Mn3SnO [R-3m, #166] by GGA-PBE => magnetic moment 0.00 μB per formula unit
PtAuInBi [Pmm2, #25] by r²SCAN => magnetic moment 0.00 μB per formula unit
CaSc4O6 [C2/m, #12] by r²SCAN => magnetic moment 0.00 μB per formula unit
CuAlSnS4 [Imma] by r²SCAN => magnetic moment 0.00 μB per formula unit
SnS2 [R-3m] by HSE06+D3 => magnetic moment 0.00 μB per formula unit
Mn4FeCo3Al4 [I4mm, #107] by r²SCAN (remark: doubtful: it relaxed to a cell whose proportions differ from the given one's by over 8%; another spin order may be lower) => magnetic moment 6.04 μB per formula unit
Ga4O3 [C2/c, #15] by r²SCAN => magnetic moment 0.00 μB per formula unit
Al31BSb16P16 [C2] by HSEsol => magnetic moment 0.00 μB per formula unit
LaGdFeSi2 [C2/m, #12] by GGA-PBE => magnetic moment 0.00 μB per formula unit
Tl4(HAsO4)2·H2O [C2, #5] by r²SCAN+rVV10 => magnetic moment 0.00 μB per formula unit
MnZrO3 [R3c, #161] by GGA-PBE => magnetic moment 0.00 μB per formula unit
ThIrPd [I4/mmm, #139] by r²SCAN => magnetic moment 0.00 μB per formula unit
MgZnTe2 [P3m1] by r²SCAN+rVV10 => magnetic moment 0.00 μB per formula unit
Cs2RhH5 [P42nm, #102] by r²SCAN => magnetic moment 0.00 μB per formula unit
ilmenite CoMnO3 by AM05 => magnetic moment 0.00 μB per formula unit
MnTiN2 [P2/c, #13] by r²SCAN => magnetic moment 0.00 μB per formula unit
Cd7In2Te10 [C2, #5] by HSE06+D3 => magnetic moment 0.00 μB per formula unit
CoAmO3 [C2/m, #12] by r²SCAN+U => magnetic moment 6.0 μB per formula unit
MnFe2Al3 [P4/mmm] by GGA-PBEsol => magnetic moment 3.18 μB per formula unit
Cs3MnI5 [I4/mcm] by r²SCAN+U (remark: the magnetic order is undecided) => magnetic moment 5.00 μB per formula unit
Mn6RuPtN2 [P4/mmm, #123] by LAK (remark: another spin order may be lower) => magnetic moment 19.85 μB per formula unit
V2O2(OH)3 [Cm, #8] by r²SCAN+U+rVV10 => magnetic moment 0.00 μB per formula unit
OsAl2 [Immm, #71] by LDA => magnetic moment 0.00 μB per formula unit
ScNiIn [P-62m, #189] by LDA => magnetic moment 0.00 μB per formula unit
Tl2MoO4 [C2, #5] by r²SCAN => magnetic moment 0.00 μB per formula unit
HfCoGa5 [P4/mmm, #123] by r²SCAN+rVV10 => magnetic moment 0.00 μB per formula unit
Mn3Os5 [Cmmm, #65] by r²SCAN => magnetic moment 1.03 μB per formula unit
BaAl3Si [I4mm, #107] by GGA-PBEsol => magnetic moment 0.00 μB per formula unit
NaPuBe2H8 [P-3, #147] by r²SCAN => magnetic moment 5.00 μB per formula unit
CrH3 [R-3c] by r²SCAN => magnetic moment 0.00 μB per formula unit
PdPtTlIn [Cmcm, #63] by GGA-PBEsol => magnetic moment 0.00 μB per formula unit
KSnSbAs2 [R3m, #160] by HSE06 => magnetic moment 0.00 μB per formula unit